Simulation summary

* ordered Ba0.5Ca0.5Br2 in P2/c: r²SCAN+rVV10 bulk modulus 26 GPa
* Rb2UI4F2 in C2/m: r²SCAN+U b-axis hole effective mass 1.4 m0, hole effective mass at 29° from the c* axis 2.8 m0, hole effective mass mh* at 3° to the [10−1] axis 5.8 m0
* L10 PtCd: HSE06 computed bandgap 0.00 eV
* AgHg2Br5 in Cm: r²SCAN+rVV10 mh* (5° from a*) 0.86 m0, m* of holes at 5° from the c-axis 1.9 m0, b-axis hole effective mass 1.9 m0
* Sr5Bi3F in I4/mcm: r²SCAN+rVV10 principal component of the electric field gradient at the fluorine site 0.17 ×10²¹ V/m², asymmetry parameter of the electric field gradient at F 0.00
* WPt3 in I4/mmm: r2SCAN wavelength of the reflectance dip 660 nm, minimum reflectance of the dip 55 %
* Sr2Pd3CuAl4 in P-4m2: r2SCAN mean atomic volume 19.9 Å^3/atom
* boron nitride (BN) in Fmm2, +3% shear strain between [100] and [010]: r²SCAN+rVV10 CBM effective mass 0.45 m0
* Tl3Dy2ErTe6 in C2/m: r²SCAN+rVV10 (remark: 4f levels left out) E_above_hull 0.0 meV/atom, density ρ 7.67 g/cc, E_form (SOC) -1.191 eV atom⁻¹
* hexagonal diamond tin: r2SCAN bare plasma frequency ωpl 0.53 eV, Fermi-surface rms average of vF 4.12 ×10⁵ m/s, ρ·λ 827 ×10⁻¹⁶ Ω m², smallest intraband plasma frequency 0.30 eV, highest plasma frequency ωp in any direction 0.62 eV, product of bulk resistivity and mean free path (ρ0λ) along the optimal axis 657 ×10⁻¹⁶ Ω m²
* FePt6Cu5 in Immm: r2SCAN density of states at the Fermi energy 0.44 per eV per atom
* Ga2Ti5N3 in R-3m, (01-12) facet: the study of adsorption in HSE06+D4 (starting from r²SCAN's structures) hydrogen adsorption energy E_ads at the HSE06-D4 level -0.72 eV, energy of adsorption of OH from the D4-corrected HSE06 hybrid functional -1.57 eV, E_ads(H) − E_ads(OH) (HSE06+D4) 0.85 eV